{"formula": "Bi1 Pd8 Sn2", "sg": "No. 71", "xc": "DFT (r2SCAN)", "reflectance at 450 nm [%]": 53, "reflectance at 550 nm [%]": 61, "reflectance at 633 nm [%]": 63, "reflectance at 650 nm [%]": 63}
{"formula": "CaY3Zr2N6", "sg": "C2/m", "xc": "DFT (r2SCAN)", "reflectance at 450 nm [%]": 24, "reflectance at 550 nm [%]": 22, "reflectance at 633 nm [%]": 15, "reflectance at 650 nm [%]": 14}
{"formula": "Ga3 La1 Ru1", "sg": "No. 221", "xc": "DFT (r2SCAN)", "reflectance at 450 nm [%]": 50, "reflectance at 550 nm [%]": 40, "reflectance at 633 nm [%]": 42, "reflectance at 650 nm [%]": 42}
{"formula": "Sc6 Sn1 Zn5", "sg": "No. 65", "xc": "DFT (r2SCAN)", "reflectance at 450 nm [%]": 47, "reflectance at 550 nm [%]": 51, "reflectance at 633 nm [%]": 55, "reflectance at 650 nm [%]": 55}
{"formula": "Nb3 Rh1 Ta4", "sg": "No. 123", "xc": "DFT (r2SCAN)", "reflectance at 450 nm [%]": 50, "reflectance at 550 nm [%]": 60, "reflectance at 633 nm [%]": 67, "reflectance at 650 nm [%]": 68}
{"formula": "As2 Co1 Hf1", "sg": "No. 129", "xc": "DFT (r2SCAN)", "reflectance at 450 nm [%]": 54, "reflectance at 550 nm [%]": 55, "reflectance at 633 nm [%]": 59, "reflectance at 650 nm [%]": 60}
{"formula": "NbAlB4", "sg": "Immm", "xc": "DFT (r2SCAN)", "reflectance at 450 nm [%]": 43, "reflectance at 550 nm [%]": 46, "reflectance at 633 nm [%]": 48, "reflectance at 650 nm [%]": 49}
{"formula": "Mg2 Pd1 Pt1", "sg": "No. 225", "xc": "DFT (r2SCAN)", "reflectance at 450 nm [%]": 55, "reflectance at 550 nm [%]": 65, "reflectance at 633 nm [%]": 69, "reflectance at 650 nm [%]": 70}
{"formula": "Ag2 Au10 Ca1", "sg": "No. 69", "xc": "DFT (r2SCAN)", "reflectance at 450 nm [%]": 47, "reflectance at 550 nm [%]": 65, "reflectance at 633 nm [%]": 77, "reflectance at 650 nm [%]": 78}
{"formula": "Ga2 Rh4 Sc3", "sg": "No. 164", "xc": "DFT (r2SCAN)", "reflectance at 450 nm [%]": 43, "reflectance at 550 nm [%]": 48, "reflectance at 633 nm [%]": 55, "reflectance at 650 nm [%]": 55}
{"formula": "Ag1 Ga3 Mg2", "sg": "No. 69", "xc": "DFT (r2SCAN)", "reflectance at 450 nm [%]": 73, "reflectance at 550 nm [%]": 77, "reflectance at 633 nm [%]": 79, "reflectance at 650 nm [%]": 78}
{"formula": "Cu2 Ge2 Th1", "sg": "No. 139", "xc": "DFT (r2SCAN)", "reflectance at 450 nm [%]": 54, "reflectance at 550 nm [%]": 54, "reflectance at 633 nm [%]": 51, "reflectance at 650 nm [%]": 51}
{"formula": "Cs1 Se2", "sg": "No. 15", "xc": "r²SCAN+rVV10", "reflectance at 450 nm [%]": 21, "reflectance at 550 nm [%]": 25, "reflectance at 633 nm [%]": 23, "reflectance at 650 nm [%]": 22}
{"formula": "CaScSi2", "sg": "Amm2", "xc": "DFT (r2SCAN)", "reflectance at 450 nm [%]": 40, "reflectance at 550 nm [%]": 42, "reflectance at 633 nm [%]": 38, "reflectance at 650 nm [%]": 38}
{"formula": "C1 P2 Te3 Y6", "sg": "No. 12", "xc": "DFT (r2SCAN)", "reflectance at 450 nm [%]": 31, "reflectance at 550 nm [%]": 34, "reflectance at 633 nm [%]": 32, "reflectance at 650 nm [%]": 32}
{"formula": "ScZr2TaC4", "sg": "P2/m", "xc": "DFT (r2SCAN)", "reflectance at 450 nm [%]": 40, "reflectance at 550 nm [%]": 43, "reflectance at 633 nm [%]": 46, "reflectance at 650 nm [%]": 46}